Q: What does DFT-r2SCAN give for C2CrV (R-3m, No. 166)?
A: The formation energy from the elements is -0.2 eV per atom.

Q: What does DFT-r2SCAN give for NiScSi2Ti (C2/m, No. 12)?
A: The formation energy from the elements is -0.8 eV per atom.